{"formula": "C₃₀H₄₀N₂O₂S₄", "sg": "P1̄, #2", "xc": "r2SCAN+rVV10", "formation energy relative to the convex hull [meV atom⁻¹]": 129, "cohesive energy [eV per atom]": 4.64, "mass per unit volume [g/cc]": 1.41}
{"formula": "Ni₂SrP", "sg": "R3̄m, #166", "xc": "DFT (r2SCAN)", "Sr-site V_zz [×10²¹ V/m²]": -8.82, "EFG asymmetry (Sr)": 0.00, "magnitude of C_Q(Sr) [MHz]": 65.1, "Sr NQR frequency ν_NQR (highest line) [MHz]": 10.8, "Ni-site V_zz [×10²¹ V/m²]": 4.51, "EFG asymmetry (Ni)": 0.00}